Computed values

With DFT-r2SCAN, we obtain for SrAgP [P6$_3$/mmc, No. 194] (temperature: 300, doping: 20) an n-type Fermi surface complexity factor N$_v$*K* at 10²⁰ cm⁻³ and 300 K of 9.9, an n-type power factor anisotropy at 300 K (best-axis peak over worst-axis value at the same doping) of 5.8, a Fermi surface complexity factor at 300 K for a hole concentration of 10²⁰ cm⁻³ of 2.4 and a best-to-worst-axis S²σ ratio at 300 K, at the hole concentration that maximizes the best-axis S²σ of 7.0. Calculations on Pb2CdS3 [Imm2] with r²SCAN+rVV10 yield a shortest Cd–S bond length of 2.60 angstrom and a shortest Pb–S bond length of 2.77 angstrom. With DFT-HSE06, we obtain for a lanthanum–vacancy defect pair (LaCa–VCa) in fluorite CaF$_2$ (remark: the host may rearrange around La_Ca–v_Ca(+2); a lower state of La_Ca–v_Ca(+2) may be missing; the host may rearrange around v_Ca(+1); a lower state of v_Ca(+1) may be missing) a pairing energy (La$_{\mathrm{Ca}}^{+}$ + Vac$_{\mathrm{Ca}}^{+}$ -> (La$_{\mathrm{Ca}}$-Vac$_{\mathrm{Ca}}$)$^{2+}$, positive if bound) of -0.09 eV. With DFT-r2SCAN, we obtain for C15 Au$_2$Bi a D$_{calc}$ of 15.49 g/cm3, a decomposition energy ΔE$_d$ (compound minus competing phases) of 27 meV/atom, a cohesion energy of 3.02 eV per atom and a total density of states (TDOS) at E$_F$ of 0.21 per eV per atom. Experiment gives it a density of 15.5 g/cm³ (maldonite).